First-principles data

Q: What does r²SCAN give for La2RhAgAu (P21/m)?
A: The E_above_hull is 33 meV/atom, the cohesive energy of the solid is 4.59 eV atom⁻¹, the electronic density of states at the Fermi level N(E_F) is 0.73 per eV per atom, the band-structure Sommerfeld coefficient γ_band is 8.60 mJ/(mol K²), the theoretical density is 9.27 g/cm3 and the energy of formation including the spin-orbit interaction is -0.676 eV atom⁻¹.

Task: estimate the a learned potential, harmonic, at constant volume, on a structure that the potential relaxed and DFT didn't result for BaSn (Cmcm).
Answer: lattice specific heat C_v at 298 K (harmonic phonons, ML potential) 49.0 J/(mol K)

Task: estimate the r2SCAN+U result for LiMnVF6 (P42nm).
Answer: vibrational entropy S_vib at T = 50 K 12.6 J/(mol K), vibrational entropy S_vib at T = 100 K 52.2 J/(mol K), vibrational entropy S_vib at T = 200 K 138.6 J/(mol K), vibrational entropy S_vib at T = 298 K 208.8 J/(mol K), vibrational entropy S_vib at T = 600 K 351.9 J/(mol K) and vibrational entropy S_vib at T = 1000 K 462.6 J/(mol K)

Task: estimate the r²SCAN result for cubic ZrCu4Ag (F-43m, no. 216).
Answer: E_above_hull 0.0 meV/atom, cohesive energy of the solid 4.18 eV atom⁻¹, electronic density of states at the Fermi level N(E_F) 0.61 per eV per atom, band-structure Sommerfeld coefficient γ_band 8.70 mJ/(mol K²) and theoretical density 9.03 g/cm3

Task: estimate the r²SCAN result for CaAuAl4Ge2 (R-3m).
Answer: E_above_hull 0.0 meV/atom, cohesive energy of the solid 3.94 eV atom⁻¹, electronic density of states at the Fermi level N(E_F) 0.15 per eV per atom, band-structure Sommerfeld coefficient γ_band 2.88 mJ/(mol K²), theoretical density 5.02 g/cm3 and energy of formation including the spin-orbit interaction -0.503 eV atom⁻¹

Task: estimate the r2SCAN, harmonic result for Ta3AlC2 MAX phase.
Answer: upper bound over lower bound of the lowest forbidden phonon frequency range (DFT-r2SCAN, 1 if there is none) 1.21, vibrational zero-point energy at the r²SCAN level 63.0 meV/atom and phonon entropy at 298 K calculated with r2SCAN 132.0 J/(mol K)

Task: estimate the r2SCAN+rVV10 result for orthorhombic Na2AuBi (Cmcm, no. 63).
Answer: vibrational entropy S_vib at T = 50 K 41.6 J/(mol K), vibrational entropy S_vib at T = 100 K 89.6 J/(mol K), vibrational entropy S_vib at T = 200 K 151.6 J/(mol K), vibrational entropy S_vib at T = 298 K 190.0 J/(mol K), vibrational entropy S_vib at T = 600 K 258.8 J/(mol K) and vibrational entropy S_vib at T = 1000 K 309.6 J/(mol K)

Task: estimate the r²SCAN result for tetragonal NbVCrRu (P4mm, no. 99).
Answer: E_above_hull 78 meV/atom, cohesive energy of the solid 5.39 eV atom⁻¹, electronic density of states at the Fermi level N(E_F) 0.55 per eV per atom, band-structure Sommerfeld coefficient γ_band 5.16 mJ/(mol K²) and theoretical density 8.76 g/cm3

Task: estimate the PBEsol+DMFT result for cubic nickel disilicide (NiSi2) (Fm-3m, no. 225).
Answer: Sommerfeld coefficient γ 2.085 mJ/(mol K²)

Q: What does r²SCAN give for SrAg2Al3 (P6/mmm)?
A: The E_above_hull is 0.0 meV/atom, the cohesive energy of the solid is 3.35 eV atom⁻¹, the electronic density of states at the Fermi level N(E_F) is 0.26 per eV per atom, the band-structure Sommerfeld coefficient γ_band is 3.66 mJ/(mol K²) and the theoretical density is 5.27 g/cm3.

Task: estimate the r²SCAN result for monoclinic Y3Cu2Si4 (C2/m, no. 12).
Answer: E_above_hull 0.0 meV/atom, cohesive energy of the solid 5.11 eV atom⁻¹, electronic density of states at the Fermi level N(E_F) 0.40 per eV per atom, band-structure Sommerfeld coefficient γ_band 8.46 mJ/(mol K²) and theoretical density 5.00 g/cm3

Task: estimate the r²SCAN result for orthorhombic PuRuB2 (Pnma, no. 62).
Answer: E_above_hull 0.0 meV/atom, cohesive energy of the solid 6.03 eV atom⁻¹, electronic density of states at the Fermi level N(E_F) 0.52 per eV per atom, band-structure Sommerfeld coefficient γ_band 4.88 mJ/(mol K²), theoretical density 12.19 g/cm3 and energy of formation including the spin-orbit interaction -0.583 eV atom⁻¹

Task: estimate the PBEsol+DMFT result for orthorhombic manganese disulphide (MnS2) (Fmm2, no. 42).
Answer: Sommerfeld coefficient γ 21.165 mJ/(mol K²)

Q: What does PBEsol+DMFT give for tetragonal Ta4Mo (I4/m, no. 87)?
A: The Sommerfeld coefficient γ is 13.095 mJ/(mol K²).

Q: What does GGA-PBEsol give for BaSr2S3 (P-3m1)?
A: The lowest optical phonon frequency at Γ (imaginary shown as negative) is 74.94 cm^-1, the orientation-averaged linear thermal expansion coefficient α_L(300 K) is 13.05 ppm/°C, the in-plane (⊥ c) coefficient of linear thermal expansion at 300 K is 13.08 ppm/°C, the CTE ∥ c at 300 K is 12.99 ppm/°C, the mean Gruneisen parameter ⟨γ⟩ (300 K) is 1.419 and the C_p(300 K) is 145.08 J/(mol K).

Task: estimate the r²SCAN result for CeMgPd5P2 (P4/mmm).
Answer: E_above_hull 0.0 meV/atom, cohesive energy of the solid 4.55 eV atom⁻¹, electronic density of states at the Fermi level N(E_F) 0.24 per eV per atom, band-structure Sommerfeld coefficient γ_band 5.13 mJ/(mol K²) and theoretical density 8.63 g/cm3

Q: What does GGA-PBEsol give for rhombohedral YCd (R-3m, no. 166)?
A: The orientation-averaged linear thermal expansion coefficient α_L(300 K) is 11.71 ppm/°C, the mean Gruneisen parameter ⟨γ⟩ (300 K) is 1.363, the C_p(300 K) is 50.98 J/(mol K) and the entropy at 298.15 K is 92.36 J/(mol K).

Task: estimate the r²SCAN result for tetragonal LaPtGaAl2 (I4mm, no. 107).
Answer: E_above_hull 0.0 meV/atom, cohesive energy of the solid 4.92 eV atom⁻¹, electronic density of states at the Fermi level N(E_F) 0.48 per eV per atom, band-structure Sommerfeld coefficient γ_band 5.65 mJ/(mol K²), theoretical density 7.57 g/cm3 and energy of formation including the spin-orbit interaction -0.985 eV atom⁻¹

Q: What does r2SCAN+rVV10, quasi-harmonic to first order, at constant pressure, with the electrons' part, if any give for monoclinic Ba2Zn2Sb3 (C2/m, no. 12)?
A: The r2SCAN-calculated heat capacity Cp at 300 K is 174.3 J/(mol K).

Task: estimate the r²SCAN result for Ni3Sn2As2 (R-3m).
Answer: E_above_hull 117 meV/atom, cohesive energy of the solid 3.89 eV atom⁻¹, electronic density of states at the Fermi level N(E_F) 0.63 per eV per atom, band-structure Sommerfeld coefficient γ_band 10.29 mJ/(mol K²), theoretical density 8.15 g/cm3 and energy of formation including the spin-orbit interaction -0.141 eV atom⁻¹

Task: estimate the PBEsol+DMFT result for LaPdPtGe2 (C2).
Answer: Sommerfeld coefficient γ 5.395 mJ/(mol K²)

Q: What does r²SCAN give for monoclinic Sr2Ni5Ge4 (C2/m, no. 12)?
A: The E_above_hull is 6 meV/atom, the cohesive energy of the solid is 4.33 eV atom⁻¹, the electronic density of states at the Fermi level N(E_F) is 0.50 per eV per atom, the band-structure Sommerfeld coefficient γ_band is 12.9 mJ/(mol K²) and the theoretical density is 6.51 g/cm3.

Task: estimate the r²SCAN result for orthorhombic FeSn3 (Cmce, no. 64).
Answer: E_above_hull 160 meV/atom, cohesive energy of the solid 3.45 eV atom⁻¹, electronic density of states at the Fermi level N(E_F) 0.41 per eV per atom, band-structure Sommerfeld coefficient γ_band 3.88 mJ/(mol K²), theoretical density 7.49 g/cm3 and energy of formation including the spin-orbit interaction 0.162 eV atom⁻¹

Q: What does r²SCAN give for Hf2GaAl6 (C2/m)?
A: The E_above_hull is 109 meV/atom, the cohesive energy of the solid is 4.41 eV atom⁻¹, the electronic density of states at the Fermi level N(E_F) is 0.28 per eV per atom, the band-structure Sommerfeld coefficient γ_band is 6.03 mJ/(mol K²), the theoretical density is 6.32 g/cm3 and the energy of formation including the spin-orbit interaction is -0.287 eV atom⁻¹.

Q: What does r²SCAN give for rhombohedral Sc4Ir3Zn (R-3m, no. 166)?
A: The E_above_hull is 0.0 meV/atom, the cohesive energy of the solid is 5.84 eV atom⁻¹, the electronic density of states at the Fermi level N(E_F) is 0.32 per eV per atom, the band-structure Sommerfeld coefficient γ_band is 6.08 mJ/(mol K²), the theoretical density is 10.08 g/cm3 and the energy of formation including the spin-orbit interaction is -0.956 eV atom⁻¹.

Task: estimate the PBEsol+DMFT result for hexagonal Y3RhGa3Sn2 (P-62m, no. 189).
Answer: Sommerfeld coefficient γ 8.199 mJ/(mol K²)

Q: What does r²SCAN give for orthorhombic MgBeO2 (Pna21, no. 33)?
A: The C_V at 50 K is 3.2 J/(mol K), the C_V at 100 K is 14.0 J/(mol K), the C_V at 200 K is 41.6 J/(mol K), the C_V at 298 K is 62.4 J/(mol K), the C_V at 600 K is 87.2 J/(mol K) and the C_V at 1000 K is 94.8 J/(mol K).

Task: estimate the r2SCAN+rVV10 result for rhombohedral YInSe3 (R3m, no. 160).
Answer: C_V at 50 K 48.0 J/(mol K), C_V at 100 K 89.0 J/(mol K), C_V at 200 K 113.5 J/(mol K), C_V at 298 K 119.5 J/(mol K), C_V at 600 K 123.5 J/(mol K) and C_V at 1000 K 124.0 J/(mol K)

Task: estimate the PET-OMAD-S (machine-learned potential) result for trigonal SrZn2As2 (P-3m1, no. 164).
Answer: entropy at 298.15 K 188.65 J/(mol K)

Q: What does r2SCAN+rVV10 give for amorphous Sn-Ge-Zn-O (cation ratio Sn:Ge:Zn = 80:14:6) (remark: a learned potential made the glass)?
A: The lattice vibrational entropy at 300 K is 2.35 k_B per atom and the zero-point vibrational energy (ZPVE) is 70.0 meV/atom.

Q: What does r²SCAN give for hexagonal Hf6IrGa2 (P-62m, no. 189)?
A: The E_above_hull is 41 meV/atom, the cohesive energy of the solid is 6.20 eV atom⁻¹, the electronic density of states at the Fermi level N(E_F) is 0.97 per eV per atom, the band-structure Sommerfeld coefficient γ_band is 20.61 mJ/(mol K²), the theoretical density is 13.09 g/cm3 and the energy of formation including the spin-orbit interaction is -0.545 eV atom⁻¹.

Q: What does r2SCAN+rVV10 give for amorphous Si62Sr32Al6 oxide (remark: a learned potential made the glass)?
A: The lattice vibrational entropy at 300 K is 2.14 k_B per atom and the zero-point vibrational energy (ZPVE) is 89.3 meV/atom.